Calculated properties

Mn1 Rh2 Ta1 [P4/mmm] was studied in GGA-PBEsol, where its cell volume V (Z = 3) equals 172.4 Å³ and its volume per atom equals 14.36 Å³.

SnGe3 [P-3m1] was studied in r²SCAN, where its cell volume V equals 206.5 Å³ and its number of formula units Z equals 2.

S1 Se9 Zr5 [P3m1] was studied in r2SCAN+D3(BJ), where its cell volume V (15 atoms) equals 378.7 Å³ and its volume per atom equals 25.25 Å³.

Within BLYP, Ba1 O5 Sm2 Zn1 [Pnma] is found to have a cell volume V of 559.4 Å³ and a number of formula units Z of 4.

Li2AgF3 [C2/m] was studied in SevenNet-0+D3(BJ) (machine-learned potential), where its cell volume V equals 257.1 Å³, its number of atoms in the cell equals 24 and its volume per atom equals 10.71 Å³.

Co1 Ru1 [Pm3̄m] was studied in GGA-PBE, where its cell volume V (Z = 1) equals 24.98 Å³.

Within r²SCAN, Sr4IrO6 [R-3c] is found to have a cell volume V (hexagonal axes) of 977.5 Å³, a number of formula units Z of 6 and a volume per atom of 14.81 Å³.

Li2ZnO2 [Fdd2] was studied in HSE, where its cell volume V (Z = 8) equals 392.4 Å³.